First-principles data

TmEuPd2Ge4 [Immm, no. 71] was studied in PBE+U, where its cell volume equals 649.6 Å³, its number of formula units Z equals 4 and its volume per atom equals 20.30 Å³.
Within r²SCAN, Nb4N3 [P-31m, no. 162] is found to have a unit cell volume of 254.9 Å³, a number of atoms in the cell of 21 and a volume per atom of 12.14 Å³.